Within r²SCAN+rVV10, RbPa2SbS8 (Cm) is found to have a mean Bader basin volume (Rb) of 25.2 Å³, a mean Bader basin volume (Pa) of 18.3 Å³, a mean Bader basin volume (Sb) of 26.5 Å³ and a mean Bader basin volume (S) of 26.9 Å³.